Simulation summary

According to r²SCAN+rVV10, a-C-H (9 at.% H, balance C, mass density 2.276 g cm⁻³) (remark: a learned potential made the glass; this method failed its lab check; its conductivities tend to be low) has an Allen-Feldman thermal conductivity at 100 K of 0.411 W/(m K), an Allen-Feldman thermal conductivity at 150 K of 0.735 W/(m K), an Allen-Feldman thermal conductivity at 200 K of 1.05 W/(m K), an Allen-Feldman thermal conductivity at 250 K of 1.34 W/(m K), an Allen-Feldman thermal conductivity at 400 K of 1.96 W/(m K) and an Allen-Feldman thermal conductivity at 500 K of 2.21 W/(m K).
According to r²SCAN+SOC, free carriers (electrons) in CaTa2O11P2 (C2/c) has a maximum power factor per unit relaxation time (PF/τ) at room temperature of 13 ×10¹⁰ W/(m K² s), a maximum power factor per unit relaxation time (PF/τ) at 600 K of 20 ×10¹⁰ W/(m K² s) and a maximum power factor per unit relaxation time (PF/τ) at 900 K of 24 ×10¹⁰ W/(m K² s).
According to DFT (r2SCAN), Al2Pd9Sb (P4/mmm) has a free-carrier plasma frequency of 3.44 eV, a v_F,rms of 3.27 ×10⁵ m/s, an electrical resistivity times electron MFP of 16.2 ×10⁻¹⁶ Ω m², a minimum plasma frequency of 3.25 eV, a Drude plasma energy (maximum over directions) of 3.54 eV and a figure of merit ρλ along the optimal transport axis of 16.1 ×10⁻¹⁶ Ω m².
According to PET-MAD-S 1.6 (machine-learned potential), Ti2TaCu6 (P6/mmm) has a wavenumber of the lowest-lying optical phonon at the Brillouin zone centre (negative if imaginary) of 41.33 cm⁻¹.
At the hybrid DFT (HSE06) level, Co2LaSrN2 (P-4m2) (using the SrLaRh2N2 cell parameters) shows a wavenumber of the lowest-lying optical phonon at the Brillouin zone centre (negative if imaginary) of 96.04 cm⁻¹.
At the PET-OMat-S (machine-learned potential) level, InCu2Sb2 (P-3m1) (remark: doubtful: it relaxed to a cell whose proportions differ from the given one's by over 8%) shows a wavenumber of the lowest-lying optical phonon at the Brillouin zone centre (negative if imaginary) of 58.18 cm⁻¹.
At the r²SCAN+rVV10 level, ZrCu2Te3 (C2/m) shows a net magnetization of 0.00 Bohr magnetons per atom.
According to DFT (r2SCAN), CuMnZr6 (I4/mmm) has a Zr 4d partial density of states at the Fermi level per eV per Zr atom of 0.77, a Mn 3d partial density of states at the Fermi level per eV per Mn atom of 0.67 and a Cu 3d partial density of states at the Fermi level per eV per Cu atom of 0.11.
According to DFT (r2SCAN), Ti2ZrC3 (P-3m1) has a cell volume per atom of 11.1 Å^3/atom.
At the the Boltzmann equation for a metal (on r²SCAN's electron-phonon coupling, with PBEsol's spin-orbit correction) level, Hf2ZnN (Cmcm) shows a 300 K mean free path of conduction electrons of 3.6 nm, a ρ_ph(300 K) of 65.40 uOhm cm, a r2SCAN resistivity of a square wire of width 8 nm at room temperature, including any spin-orbit correction of 50.2 uOhm cm, a r2SCAN Drude scattering time τ of electrons at room temperature, including any SOC correction of 6.6 fs, a resistivity anisotropy ρ_max/ρ_min (r2SCAN, with any spin-orbit correction) of 2.26 and a ρ_ph(300 K) along the best-conducting direction (r2SCAN, SOC-corrected where applicable) of 42.13 uOhm cm.
At the r²SCAN+U level, perovskite manganese titanate shows a mean net atomic charge of Mn from Bader analysis of 1.55 e, a mean net atomic charge of Ti from Bader analysis of 2.39 e and a mean net atomic charge of O from Bader analysis of -1.31 e.
At the hybrid DFT (HSE06) level, Rb3Li2PuF9 (P-3m1) shows a calculated E_gap of 3.99 eV.
According to r²SCAN with HSE06 band edges, an indium-on-mercury antisite defect (In_Hg) in In2HgCu2S5 (Cm) (under the most favorable growth conditions for the defect) has a defect formation energy of the +1 charge state for E_F at the valence band edge of -0.27 eV and a defect formation energy of the 0 charge state for E_F at the valence band edge of 0.47 eV.
According to hybrid DFT (HSE06), CdC4O4·2H2O (P21/c) has a calculated E_gap of 4.11 eV.
According to DFT (r2SCAN), ZnNi2La5 (I4/mcm) has a cell volume per atom of 27.0 Å^3/atom.
At the DFT (r2SCAN) level, RuAgF7 (P21/c) shows a single-crystal elastic constant C11 of 30.8 GPa, a single-crystal elastic constant C12 of 11.2 GPa, a single-crystal elastic constant C13 of 14.9 GPa, a single-crystal elastic constant C22 of 32.4 GPa, a single-crystal elastic constant C23 of 6.4 GPa and a single-crystal elastic constant C33 of 28.5 GPa.
At the DFT-PBEsol level, Sn2CaO5 (C2/c) shows a wavenumber of the lowest-lying optical phonon at the Brillouin zone centre (negative if imaginary) of -69.79 cm⁻¹, an orientationally averaged electronic relative permittivity ε_r,∞ of 4.191 and a mean long-wavelength refractive index of 2.047.
At the r²SCAN+rVV10 level, BiRb3Br6 (Pnma) shows an energy above the convex hull of 0.0 meV per atom, a cohesion energy of 2.97 eV per atom, a ρ_calc of 4.25 g/cm3 and a formation energy with SOC of -1.535 eV per atom. Experimentally, BiRb3Br6 (phase not stated) has a density of 4.19 g/cm³ (single crystal).
According to DFT (r2SCAN), CuPt6Mn (P4/mmm) has a (ρλ)_max (worst transport axis) of 10.9 ×10⁻¹⁶ Ω m².
According to HSE06+SOC, HfP2 (Pnma) has a 300 K conductivity-to-relaxation-time ratio (undoped) of 76 ×10¹⁸ per Ω m s, a 600 K conductivity-to-relaxation-time ratio (undoped) of 77 ×10¹⁸ per Ω m s and a 900 K conductivity-to-relaxation-time ratio (undoped) of 80 ×10¹⁸ per Ω m s.
At the DFT (r2SCAN) level, CoTiGe (Pnma) shows a formation energy per atom of -0.58 eV per atom.
At the DFT (r2SCAN) level, BaK4F6 (R-3c) shows a ⟨V_Bader⟩(K) of 21.0 Å^3, a ⟨V_Bader⟩(Ba) of 22.9 Å^3 and a ⟨V_Bader⟩(F) of 19.2 Å^3.
At the r²SCAN with HSE06 band edges level, interstitial N in alpha-NaFeO2-type SrHfN2 (R-3m) (remark: further charges may be stable) shows an E_CBM - E(2+/3+) of 1.10 eV, an E(+/2+) - E_VBM of 0.34 eV, an E_CBM - E(+/2+) of 0.85 eV and an E(−/+) - E_VBM of 0.89 eV.
According to r²SCAN+U and HSE06, BaFe2O4 (barium monoferrite) (Cmc21) has an electronic part of the relative permittivity (ε_el) of 3.91, an ε_ionic of 7.16, a refractive index (RI) of 1.98, a double refraction of 0.075, a reflectivity below the band gap of 0.108 and an electronic polarisability of 12.8 Å³ per formula unit.